Q: What does r²SCAN-L give for cubic Cu5La (No. 216)?
A: The volume of the conventional unit cell (Z = 4) is 372.2 Å³.

Task: estimate the PET-MAD-S 1.6 (machine-learned potential) result for tetragonal Cd2GeSiBi4 (No. 82).
Answer: unit cell volume 549.2 Å³ and number of atoms in the cell 16

Q: What does PET-OMat-S (machine-learned potential) give for hexagonal Al6CuCo (No. 187)?
A: The conventional cell volume is 119.2 Å³ and the number of atoms in the cell is 8.

Task: estimate the mBEEF result for monoclinic MgSbTe2I (No. 12).
Answer: unit-cell volume (Z = 4) 688.2 Å³

Q: What does DFT-HSE06 give for tetragonal Cu2Zr3 (No. 139)?
A: The unit cell volume is 186.5 Å³, the number of formula units Z is 2 and the volume per atom is 18.65 Å³.

Q: What does DFT-r2SCAN give for tetragonal LiNbO3 (lithium niobate) (No. 87)?
A: The volume of the conventional unit cell is 725.6 Å³ and the number of formula units Z is 8.

Q: What does EAM (force field) give for hexagonal FePt (No. 187)?
A: The unit cell volume (Z = 1) is 24.82 Å³.

Q: What does DFT-r2SCAN give for CaTaO2N (Pmc21)?
A: The volume of the unit cell is 245.4 Å³, the number of formula units Z is 4 and the volume per atom is 12.27 Å³.

Task: estimate the DFT-PBE result for monoclinic NbFeCa2O6 (No. 14).
Answer: cell volume V (Z = 2) 238.8 Å³

Q: What does SevenNet-0 (machine-learned potential) give for trigonal SnCdSb2 (No. 156)?
A: The unit-cell volume is 146.7 Å³, the number of formula units Z is 1 and the volume per atom is 36.68 Å³.

Task: estimate the SevenNet-0 (machine-learned potential) result for rhombohedral Co2FeLa (No. 166).
Answer: volume of the unit cell (hexagonal axes) 212.3 Å³ and number of formula units Z 3

Q: What does r²SCAN+rVV10 give for tetragonal NiCs2I4 (No. 123)?
A: The unit cell volume (7 atoms) is 339.2 Å³ and the volume per atom is 48.46 Å³.